First-principles data

Q: What does r²SCAN give for Ga2 Ge1 N4 Zn1 (I-42m, no. 121) (for T = 300 K)?
A: The percentage ratio of third-order to harmonic forces under classical thermal sampling is 14, the four-phonon share of heat-carrying phonon scattering in per cent is 3 and the percentage contribution of tunneling to thermal conductivity is 0.00.

Task: estimate the r²SCAN result for Ba1 P10 (Cmc2<sub>1</sub>, no. 36) (for T = 300 K).
Answer: percentage ratio of third-order to harmonic forces under classical thermal sampling 16, four-phonon share of heat-carrying phonon scattering in per cent 11 and percentage contribution of tunneling to thermal conductivity 6

Task: estimate the r²SCAN result for Sn1 V3 (Pm-3n, no. 223) (for T = 300 K).
Answer: percentage ratio of third-order to harmonic forces under classical thermal sampling 14, four-phonon share of heat-carrying phonon scattering in per cent 4 and percentage contribution of tunneling to thermal conductivity 2

Q: What does r2SCAN+rVV10 give for S1 Si1 (Cmc2<sub>1</sub>, no. 36) (for T = 600 K)?
A: The percentage ratio of third-order to harmonic forces under classical thermal sampling is 21, the four-phonon share of heat-carrying phonon scattering in per cent is 31 and the percentage contribution of tunneling to thermal conductivity is 3.

Task: estimate the r²SCAN result for Cu1 F6 Zn1 (R-3, no. 148) (for T = 300 K).
Answer: percentage ratio of third-order to harmonic forces under classical thermal sampling 21, four-phonon share of heat-carrying phonon scattering in per cent 8 and percentage contribution of tunneling to thermal conductivity 7

Q: What does r2SCAN+rVV10 give for Bi8 Te9 (R-3m, no. 166) (for T = 300 K)?
A: The percentage ratio of third-order to harmonic forces under classical thermal sampling is 21 and the four-phonon share of heat-carrying phonon scattering in per cent is 11.

Q: What does r²SCAN give for Mn1 O1 Se1 Sr1 (P2<sub>1</sub>/m, no. 11) (for T = 300 K)?
A: The percentage ratio of third-order to harmonic forces under classical thermal sampling is 22, the four-phonon share of heat-carrying phonon scattering in per cent is 15 and the percentage contribution of tunneling to thermal conductivity is 3.

Task: estimate the r2SCAN+U result for Ag2NiMnO4 (P2/m) (at 600 K).
Answer: percentage ratio of third-order to harmonic forces under classical thermal sampling 23, four-phonon share of heat-carrying phonon scattering in per cent 22 and percentage contribution of tunneling to thermal conductivity 3

Q: What does r²SCAN give for La1 Mn1 O1 Te2 (C2/m, no. 12) (for T = 300 K)?
A: The percentage ratio of third-order to harmonic forces under classical thermal sampling is 19, the four-phonon share of heat-carrying phonon scattering in per cent is 12 and the percentage contribution of tunneling to thermal conductivity is 7.

Task: estimate the r²SCAN result for CuPtO2 (Pmna) (at 600 K).
Answer: percentage ratio of third-order to harmonic forces under classical thermal sampling 21, four-phonon share of heat-carrying phonon scattering in per cent 21 and percentage contribution of tunneling to thermal conductivity 1

Q: What does r2SCAN+rVV10 give for Cu2CdSiTe2Se2 (Fmm2) (at 300 K)?
A: The percentage ratio of third-order to harmonic forces under classical thermal sampling is 21, the four-phonon share of heat-carrying phonon scattering in per cent is 16 and the percentage contribution of tunneling to thermal conductivity is 3.

Task: estimate the r²SCAN result for NdGa3(BO3)4 (R32) (at 600 K).
Answer: percentage ratio of third-order to harmonic forces under classical thermal sampling 18, four-phonon share of heat-carrying phonon scattering in per cent 26 and percentage contribution of tunneling to thermal conductivity 30